| Compound | Space group | Theory | Remark | Magnetic moment [μB per formula unit] |
|---|---|---|---|---|
| rhombohedral Zn$_8$ScTi$_7$F$_{48}$ | R$\bar{3}$ | r2SCAN0 | the magnetic order is undecided | 1.00 |